Computed values

[DFT-PBEsol] CuK₄P₂ [R-3m]: unit cell volume (hexagonal axes, 21 atoms) = 678.8 Å³
[DFT-r2SCAN] Y₂GaInN₄ [R3m]: cell volume V (hexagonal axes) = 380.5 Å³, number of formula units Z = 3
[DFT-HSE06] ZnLiAsO₄ [I-4]: volume of the unit cell = 183.4 Å³, number of formula units Z = 2
[DFT-r2SCAN] HfTaB2 [Amm2]: unit cell volume (8 atoms) = 96.00 Å³
[DFT-PBE] CuOs₃Ta₄ [Im-3m]: cell volume V (16 atoms) = 256.2 Å³
[DFT-HSE06] ZrSnO4 [C2/c]: conventional cell volume (Z = 4) = 272.8 Å³, volume per atom = 11.37 Å³
[DFT-PBE] Al3GaSb4 [P3m1]: cell volume = 240.1 Å³, number of formula units Z = 1
[r2SCAN+rVV10] BaCN₂ [R3c]: cell volume (hexagonal axes, 72 atoms) = 1393 Å³
[optB88-vdW] WS3 [P-421m]: cell volume = 499.6 Å³, number of atoms in the cell = 16
[DFT-r2SCAN] La3NiPd [P21/m]: conventional cell volume (Z = 2) = 271.5 Å³
[SevenNet-0 (machine-learned potential)] SrPb3Ga4O10 [P1]: volume of the conventional unit cell (Z = 1) = 253.4 Å³
[PET-MAD-S 1.6 (machine-learned potential)] GaPdLiF₆ [P-31c]: unit cell volume = 204.0 Å³, number of atoms in the cell = 18